Calculated properties

According to r²SCAN+U, NaCo(SO4)F·2H2O (P21/m, monoclinic) has a nearest neighbours (H–O) of 0.98 Å, a nearest neighbours (S–O) of 1.46 Å, a nearest neighbours (Co–F) of 2.01 Å and a nearest neighbours (Na–F) of 2.22 Å. According to DFT-r2SCAN, Ba3Mg3Sn8 (Immm, orthorhombic) has a nearest neighbours (Sn–Sn) of 2.92 Å, a nearest neighbours (Mg–Sn) of 2.99 Å and a nearest neighbours (Ba–Sn) of 3.64 Å. At the DFT-r2SCAN level, PuSeS (P21/c) shows a nearest neighbours (Se–Se) of 2.54 Å and a nearest neighbours (Pu–S) of 2.86 Å. According to DFT-r2SCAN, Bi2FGdO4 (P4/mmm, tetragonal) has a nearest neighbours (Bi–O) of 2.22 Å, a nearest neighbours (Gd–O) of 2.39 Å and a nearest neighbours (Bi–F) of 3.22 Å. At the DFT-r2SCAN level, Co2FePdSe6 (R3, rhombohedral) shows a nearest neighbours (Co–Se) of 2.38 Å, a nearest neighbours (Fe–Se) of 2.43 Å and a nearest neighbours (Pd–Se) of 2.51 Å. According to r²SCAN+rVV10, RuSb2Y6 (P-62m, hexagonal) has a nearest neighbours (Y–Ru) of 2.85 Å and a nearest neighbours (Y–Sb) of 3.21 Å. According to DFT-r2SCAN, Cr3TaS8 (R-3m) has a nearest neighbours (Cr–S) of 2.37 Å and a nearest neighbours (Ta–S) of 2.44 Å. At the r²SCAN+rVV10 level, Mn3Te6Tl2 (C2/m, monoclinic) shows a nearest neighbours (Mn–Te) of 2.76 Å and a nearest neighbours (Tl–Te) of 3.28 Å. According to DFT-r2SCAN, Au2Ga2SeS3 (C2) has a nearest neighbours (Ga–S) of 2.30 Å, a nearest neighbours (Au–S) of 2.32 Å and a nearest neighbours (Ga–Se) of 2.39 Å. According to r²SCAN+rVV10, CsAmI6 (R-3m) has a nearest neighbours (Am–I) of 2.99 Å and a nearest neighbours (Cs–I) of 3.94 Å. At the DFT-r2SCAN level, NiPt2 (C2/m, monoclinic) shows a nearest neighbours (Ni–Pt) of 2.57 Å. At the DFT-r2SCAN level, NpCuAsH (P4/nmm) shows a nearest neighbours (Np–H) of 2.34 Å and a nearest neighbours (Cu–As) of 2.49 Å. At the r²SCAN+rVV10 level, PmRb3Tb2Te6 (C2/m, monoclinic) shows a nearest neighbours (Tb–Te) of 3.11 Å, a nearest neighbours (Pm–Te) of 3.16 Å and a nearest neighbours (Rb–Te) of 3.59 Å. At the DFT-r2SCAN level, V3Mo2Mn (Cmmm) shows a nearest neighbours (V–Mn) of 2.58 Å and a nearest neighbours (V–Mo) of 2.62 Å. At the r²SCAN+rVV10 level, Ag2Se4Tl2Zr (C2/m, monoclinic) shows a nearest neighbours (Ag–Se) of 2.59 Å, a nearest neighbours (Zr–Se) of 2.75 Å and a nearest neighbours (Tl–Se) of 3.24 Å. At the r²SCAN+U level, Ni7O21Sr9 (R-3c, rhombohedral) shows a nearest neighbours (Ni–O) of 1.82 Å and a nearest neighbours (Sr–O) of 2.40 Å. At the DFT-r2SCAN level, CuSb2S4 (Fd-3m) shows a nearest neighbours (Cu–S) of 2.28 Å and a nearest neighbours (Sb–S) of 2.72 Å. According to DFT-r2SCAN, Sr3Mg4Ga4 (Immm) has a nearest neighbours (Ga–Ga) of 2.61 Å, a nearest neighbours (Mg–Ga) of 2.74 Å and a nearest neighbours (Sr–Ga) of 3.40 Å. At the DFT-r2SCAN level, Ge4Pd2Sr3 (C2/m, monoclinic) shows a nearest neighbours (Pd–Ge) of 2.43 Å and a nearest neighbours (Sr–Ge) of 3.34 Å. According to DFT-r2SCAN, F6OZn4 (P42/nmc, tetragonal) has a nearest neighbours (Zn–F) of 1.93 Å and a nearest neighbours (Zn–O) of 1.95 Å. According to r²SCAN+rVV10, Fr3Se2Te2 (P-1, triclinic) has a nearest neighbours (Se–Se) of 2.36 Å, a nearest neighbours (Te–Te) of 2.87 Å and a nearest neighbours (Fr–Se) of 3.55 Å. At the r²SCAN+rVV10 level, InSe3Y (R3m, rhombohedral) shows a nearest neighbours (In–Se) of 2.54 Å and a nearest neighbours (Y–Se) of 2.78 Å. According to DFT-r2SCAN, Ag4In5La2 (Immm, orthorhombic) has a nearest neighbours (Ag–In) of 2.79 Å and a nearest neighbours (La–Ag) of 3.20 Å. At the DFT-r2SCAN level, 6H-BaO3Tc (P63/mmc, hexagonal) shows a nearest neighbours (Tc–O) of 2.00 Å and a nearest neighbours (Ba–O) of 2.85 Å. At the r²SCAN+rVV10 level, C11H11N3O3 (P21, monoclinic) shows a nearest neighbours (H–N) of 1.01 Å, a nearest neighbours (C–H) of 1.08 Å, a nearest neighbours (H–O) of 1.13 Å, a nearest neighbours (O–N) of 1.23 Å, a nearest neighbours (C–O) of 1.31 Å and a nearest neighbours (C–N) of 1.33 Å. According to r²SCAN+rVV10, C10H9NO4 (P-1, triclinic) has a nearest neighbours (H–O) of 1.01 Å, a nearest neighbours (C–H) of 1.08 Å, a nearest neighbours (O–N) of 1.23 Å, a nearest neighbours (C–O) of 1.24 Å and a nearest neighbours (C–C) of 1.35 Å. At the DFT-r2SCAN level, Ca4PdSn (C2/c) shows a nearest neighbours (Ca–Pd) of 2.99 Å and a nearest neighbours (Ca–Sn) of 3.28 Å. According to DFT-r2SCAN, AlSc3Zr4 (Immm, orthorhombic) has a nearest neighbours (Zr–Al) of 2.85 Å, a nearest neighbours (Sc–Al) of 3.02 Å, a nearest neighbours (Sc–Zr) of 3.10 Å and a nearest neighbours (Zr–Zr) of 3.11 Å. According to DFT-r2SCAN, Ge2Mg8Rh (C2/m, monoclinic) has a nearest neighbours (Mg–Rh) of 2.68 Å and a nearest neighbours (Mg–Ge) of 2.75 Å. According to DFT-r2SCAN, La2TcPt3Si4 (P-4m2) has a nearest neighbours (Pt–Si) of 2.45 Å, a nearest neighbours (Tc–Si) of 2.46 Å and a nearest neighbours (La–Si) of 3.23 Å. At the r²SCAN+U level, CrLi4O6Os (C2, monoclinic) shows a nearest neighbours (Os–O) of 1.97 Å, a nearest neighbours (Cr–O) of 1.99 Å and a nearest neighbours (Li–O) of 2.05 Å. According to DFT-r2SCAN, CuPt3Ta (C2/c, monoclinic) has a nearest neighbours (Pt–Cu) of 2.69 Å, a nearest neighbours (Ta–Pt) of 2.69 Å and a nearest neighbours (Pt–Pt) of 2.73 Å.